Simulation summary

Formula; Symmetry; Functional; Result
Sc3Mg3PtAu2; P-62m; DFT-r2SCAN; "convex hull distance ΔE_hull 22 meV atom⁻¹; cohesive energy 4.04 eV per atom; density of states at the Fermi level 0.77 per eV per atom; unenhanced Sommerfeld coefficient γ 16.38 mJ/(mol K²); D_calc 7.44 g/cm3; formation enthalpy with spin-orbit coupling -0.759 eV per atom"
BaRh2GeP; I4mm; DFT-r2SCAN; "convex hull distance ΔE_hull 0.0 meV atom⁻¹; cohesive energy 5.03 eV per atom; density of states at the Fermi level 0.39 per eV per atom; unenhanced Sommerfeld coefficient γ 4.60 mJ/(mol K²); D_calc 7.12 g/cm3"